Calculated properties

Q: What does r2SCAN+rVV10 give for Rb3Np3ZrSe8 (space group R-3m)?
A: The magnetisation μ0M is 0.28 T.

Task: estimate the r²SCAN result for Ti₆Mo₂Zn (space group C2/m, monoclinic).
Answer: magnetisation μ0M 0.26 T and degree of spin polarisation at the Fermi energy -6 %

Q: What does r²SCAN give for Ti₂VIr₃ (space group Pmmm, orthorhombic)?
A: The magnetisation μ0M is 0.11 T and the degree of spin polarisation at the Fermi energy is -2 %.

Q: What does r²SCAN give for Sr10Nb5O14N5 (space group C2/m)?
A: The magnetisation μ0M is 0.023 T and the degree of spin polarisation at the Fermi energy is -7 %.

Q: What does r²SCAN give for Eu₅Re₂O₁₂ (space group C2/m, monoclinic)?
A: The magnetisation μ0M is 1.42 T and the degree of spin polarisation at the Fermi energy is 100 %.

Q: What does r²SCAN give for Ta₂MnFe (space group P4/mmm, tetragonal)?
A: The magnetisation μ0M is 0.18 T and the degree of spin polarisation at the Fermi energy is 61 %.

Q: What does r2SCAN+U give for BaCr(PO4)2 (space group P-3)?
A: The magnetisation μ0M is 0.15 T.

Task: estimate the r2SCAN+rVV10 result for Rb₄LaU₃Te₈ (space group R-3m, rhombohedral).
Answer: magnetisation μ0M 0.17 T

Q: What does r2SCAN+U give for AgCrPuO6 (space group P-31c)?
A: The magnetisation μ0M is 0.31 T and the degree of spin polarisation at the Fermi energy is 100 %.

Q: What does r²SCAN give for Y₂Fe₅C₄ (space group Fmmm, orthorhombic)?
A: The magnetisation μ0M is 0.26 T and the degree of spin polarisation at the Fermi energy is -33 %.

Q: What does r2SCAN+rVV10 give for Co3Ta4Se12 (space group P-1)?
A: The magnetisation μ0M is 0.029 T.

Task: estimate the r2SCAN+rVV10 result for Tl₂Cu₂USe₄ (space group C2/m, monoclinic).
Answer: magnetisation μ0M 0.11 T

Q: What does r2SCAN+U give for K₂FeMo₂O₈·2H₂O (space group P-1, triclinic)?
A: The magnetisation μ0M is 0.18 T.

Q: What does r2SCAN+U give for La₃CeO₆ (space group R-3, rhombohedral)?
A: The magnetisation μ0M is 0.064 T.

Task: estimate the r2SCAN+U+rVV10 result for CsFe2PuCl8 (space group C2).
Answer: magnetisation μ0M 0.096 T

Q: What does r²SCAN give for Ba₂AgIrO₆ (space group Fm-3m, cubic)?
A: The magnetisation μ0M is 0.29 T and the degree of spin polarisation at the Fermi energy is 53 %.